Calculated properties

According to r2SCAN meta-GGA, Ag$_2$Au$_{10}$Sr (No. 69) has a plasma frequency of 4.96 eV, a rms Fermi velocity of 9.09 ×10⁵ m/s, a resistivity times mean free path of 19.1 ×10⁻¹⁶ Ω m², a lowest plasma frequency of 4.60 eV, a highest plasma frequency of 5.27 eV and a resistivity times mean free path along best axis of 17.9 ×10⁻¹⁶ Ω m². At the r2SCAN+DMFT at 600 K with a fixed double counting, paramagnetic level, MnFe2CoBe8 (P-4m2) (double counting: fixed, bands: r2scan, kelvin: 600) shows a paramagnet's gap by DMFT of 0.0 eV, a paramagnet's largest lasting local moment along one axis by DMFT of 1.50 μB and a largest instantaneous local moment along one axis by DMFT of 2.35 μB. According to Boltzmann equation in the hybrid HSE06, with Ho's mass set to 88.9, HoO$_{12}$Y$_7$ (No. 24) (temperature: 300, mass of: Ho, mass: 88.9) has a share of the lattice thermal conductivity that is tunnelling between modes at 300 K by the Boltzmann equation in HSE06, with one element's mass changed of 7.88 %, a share of the heat-carrying phonons' scattering that is by four-phonon collisions at 300 K by the Boltzmann equation in HSE06, with one element's mass changed of 2.1 %, a free path beyond which half of the heat is carried at 300 K by the Boltzmann equation in HSE06, with one element's mass changed of 117.6 nm, a lattice thermal conductivity along a at 300 K by the Boltzmann equation in HSE06, with one element's mass changed of 12.30 W/(m K), a lattice thermal conductivity along b at 300 K by the Boltzmann equation in HSE06, with one element's mass changed of 12.21 W/(m K) and a lattice thermal conductivity along c at 300 K by the Boltzmann equation in HSE06, with one element's mass changed of 12.20 W/(m K). According to HSE06 hybrid DFT, Ir$_2$S$_4$Zn (No. 227) has an electronic permittivity of 8.89, a refractive index of 2.98, a birefringence of 0.000, a reflectance below the gap of 0.248 and an electronic polarisability of 21.6 Å³ per formula unit. At the r2SCAN+SOC level, BiCaCuS$_3$ (No. 11) (remark: The undoped crystal's own electrons and holes change the coefficient by 10 μV/K or more up to 10¹⁹ per cm³ at 600 K and up to 10²⁰ at 900 K, and the second set's often at heavier doping and lower temperature too. Those values, of which some even have their sign reversed, hang on the gap, and on giving electrons and holes the same relaxation time. r2SCAN usually makes a gap too narrow. HSE06 gives these bands a gap of 1.22 eV) shows a undoped Seebeck coefficient (best conducting, 300 K) of -157 μV/K, a undoped Seebeck coefficient (best conducting, 600 K) of -42 μV/K, a undoped Seebeck coefficient (best conducting, 900 K) of -4 μV/K, a undoped Seebeck coefficient (second, 300 K) of -1070 μV/K, a undoped Seebeck coefficient (second, 600 K) of -586 μV/K and a undoped Seebeck coefficient (second, 900 K) of -430 μV/K. At the PET-MAD-S 1.6 (machine-learned potential) level, Cu$_4$Ga$_2$N (No. 141) (remark: doubtful: it relaxed to a cell whose proportions differ from the given one's by over 8%) shows an elastic constant C44 of 34.05 GPa, a Poisson's ratio (Hill average) of 0.375, a longitudinal speed of sound in a polycrystal of 4.599 km/s, a transverse speed of sound in a polycrystal of 2.056 km/s and an elastic Debye temperature of 298.2 K. At the DFT (PBEsol) level, Hg substituting for In (site 2 of 3) in In$_2$Pt$_3$ (No. 194) (1 of 16 replaced) shows a density of states within about 0.4 eV of the Fermi level of 0.284 states/eV per atom. At the HSE06 hybrid DFT level, CuLi$_2$NiO$_4$ (No. 10) shows a largest spin moment on one atom of 0.979 μB. According to r2SCAN+rVV10, IrSe$_4$Ti (No. 12) has an elastic constant (C46) of -4.5 GPa. At the r2SCAN+U+rVV10 level, FeNb$_2$O$_7$ (No. 1) shows an energy of formation of -2.4 eV per atom. According to r2SCAN meta-GGA, Cs3CuF6 (C2/m) has an energy above hull of 0.0 meV/atom, a cohesive energy of 3.67 eV/atom and a density of 4.69 g/cm³. At the r2SCAN meta-GGA level, Ag$_2$Mn$_3$S$_6$ (No. 12) (300 K) shows a median speed (heat carriers along the best direction) of 1.5 km/s and a median lifetime (heat carriers along the best direction) of 0.88 ps. At the r2SCAN meta-GGA level, CoNi$_9$Sb$_2$ (No. 123) shows a states at Fermi level with spin-orbit coupling of 0.94 per eV per atom. At the r2SCAN+U+rVV10 level, Na2AgMnBr5 (Cmc21) shows an energy of formation of -1.3 eV per atom. At the r2SCAN+rVV10 level, Al$_2$MgO$_6$Si (No. 148) shows a mean electron mass of 0.40 electron masses. According to r2SCAN meta-GGA, La$_3$Pt$_2$Si$_3$ (No. 63) has an interband ε2 (0.5 eV) of 44, an interband ε2 (0.75 eV) of 37, an interband ε2 (1 eV) of 28, an interband ε2 (1.25 eV) of 22, an interband ε2 (1.5 eV) of 18 and an interband ε2 (2 eV) of 14. According to DSH, Cd$_3$PbS$_4$ (No. 6) has a calculated widest gap near the Fermi level of 2.027 eV and a calculated gap between filled and empty levels of 2.027 eV. According to r2SCAN+rVV10, amorphous Si$_{20.7}$Sr$_8$Zr$_{5.5}$Al$_{2.2}$O$_{63.6}$ (remark: a learned potential made the glass) has a harmonic heat capacity (500 K) of 0.721 J/(g K) and a harmonic heat capacity (600 K) of 0.759 J/(g K). According to r2SCAN with HSE06 band edges, a Ni$_3$Sb contact on Si (111) (remark: this method failed its lab check) has an electron barrier of 0.61 eV and a hole barrier of 0.51 eV. At the DFT (PBEsol) level, langasite-type STGS shows an energy of formation of -2.7 eV per atom. According to r2SCAN meta-GGA, Ba$_4$Ga$_3$Pd (No. 25) has a volume of 34 Å³ per atom. At the r2SCAN meta-GGA level, Mo$_4$ReV$_5$ (No. 123) shows an energy of formation of -0.2 eV per atom. At the r2SCAN+rVV10 level, Rb$_2$LiCmCl$_6$ (No. 225) shows an electrons per atom (filled shells, Rb 4p) of 6.0, a band centre from the valence band top (filled shells, Rb 4p) of -9.16 eV, an electrons per atom (filled shells, Cm 6d) of 1.8, an electrons per atom (filled shells, Cm 5f) of 7.1, a band centre from the valence band top (filled shells, Cm 5f) of -1.11 eV and an electrons per atom (filled shells, Cl 3p) of 5.6. According to r2SCAN meta-GGA, Al$_2$CoHf$_2$Ir$_2$Mg (No. 115) has a largest spin moment within a sphere of 1.58 μB.